DFT results

| compound | space group | functional | result |
|---|---|---|---|
| Ca11AlP9 | Iba2 | r2SCAN | electron DOS effective mass 4.0 m_e; N_C (300 K) 2e+20 cm^-3; gap to the next-higher conduction band 0.02 eV; hole effective mass 0.57 m_e; m*_DOS,h 0.57 m_e; effective density of states in the valence band at 300 K 1.1e+19 cm^-3 |
| LiPtH2F8 | P-1 | r²SCAN+rVV10 | electron DOS effective mass 10 m_e; N_C (300 K) 8.2e+20 cm^-3; gap to the next-higher conduction band in the same spin channel 2.83 eV; energy separation to the opposite-spin conduction band minimum 2.62 eV; hole effective mass 24 m_e; m*_DOS,h 20 m_e |
| GaMo4Se8 | Imm2 | r2SCAN | electron DOS effective mass 6.0 m_e; N_C (300 K) 3.7e+20 cm^-3; gap to the next-higher conduction band in the same spin channel 0.89 eV; energy separation to the opposite-spin conduction band minimum 0.79 eV; hole effective mass 4.6 m_e; m*_DOS,h 4.2 m_e |
| Rb3Pr3ZrS8 | R-3m | r²SCAN+rVV10 | electron DOS effective mass 0.72 m_e; N_C (300 K) 1.5e+19 cm^-3; gap to the next-higher conduction band 0.31 eV; hole effective mass 0.99 m_e; m*_DOS,h 2.1 m_e; effective density of states in the valence band at 300 K 7.9e+19 cm^-3 |
| Fr3MnO4 | Imm2 | r²SCAN+U+rVV10 | electron DOS effective mass 17 m_e; N_C (300 K) 1.8e+21 cm^-3; gap to the next-higher conduction band in the same spin channel 0.00 eV; hole effective mass 12 m_e; m*_DOS,h 13 m_e; effective density of states in the valence band at 300 K 1.2e+21 cm^-3 |
| RbKLiAlF6 | R-3m | r2SCAN | electron DOS effective mass 0.54 m_e; N_C (300 K) 9.9e+18 cm^-3; gap to the next-higher conduction band 1.77 eV; hole effective mass 10 m_e; m*_DOS,h 7.2 m_e; effective density of states in the valence band at 300 K 4.9e+20 cm^-3 |
| MnPF | P-1 | r2SCAN | electron DOS effective mass 1.3 m_e; N_C (300 K) 3.9e+19 cm^-3; gap to the next-higher conduction band in the same spin channel 1.78 eV; hole effective mass 0.75 m_e; m*_DOS,h 2.9 m_e; effective density of states in the valence band at 300 K 1.3e+20 cm^-3 |
| Y2CuTiS5 | Cmc21 | r2SCAN | electron DOS effective mass 7.5 m_e; N_C (300 K) 5.2e+20 cm^-3; gap to the next-higher conduction band in the same spin channel 0.00 eV; hole effective mass 3.1 m_e; m*_DOS,h 7.6 m_e; effective density of states in the valence band at 300 K 5.3e+20 cm^-3 |